DFT results

Compound	Symmetry	Case	Functional	Remark	Result
monoclinic CuNbO$_{3}$	P2$_{1}$/c, No. 14	Cu$_\text{i}$	r2SCAN with HSE06 band edges	-	zero phonon line (electron capture at charge +2) 0.95 eV; relaxation energy (electron capture at charge +2) 0.39 eV; mean phonon energy (electron capture at charge +2) 32 meV; emission peak if radiative (electron capture at charge +2) 0.56 eV; emission width at 300 K (electron capture at charge +2) 0.35 eV
Fe$_{46}$Ni$_{38}$Hf$_{16}$ metallic glass	-	-	r²SCAN	a learned potential made the glass; this method failed its lab check	vibrational thermal conductivity at 300 K 0.66 W/(m K)
Cu3Au-type TiPt$_{3}$	-	Y as a dilute alloying solute	r²SCAN	it replaces Ti	heat of solution at saturation 0.07 eV; change of volume 8.2 Å³ per solute atom
Ba2YTaO6	I4/m	Zr on Y's site, in the growth that favours it most	r2SCAN with HSE06 band edges	further charges may be stable	formation energy with Fermi level in mid gap -1.77 eV
NbW3C4	Fmm2	-	HSE	-	calculated band gap 0.00 eV
monoclinic Y$_{8}$Ni$_{2}$Ru	C2/m, No. 12	-	r²SCAN	-	magnetic moment 0.05 μB per atom
Ti15TeO32	P1	-	r²SCAN	-	magnetic moment 0.00 μB per atom
hexagonal BeO(11-20)/cubic BP(110) interface	-	-	r2SCAN+rVV10	-	work of separation 0.06 J/m²; shortest distance across 1.54 Å; interface dipole -1.49 eV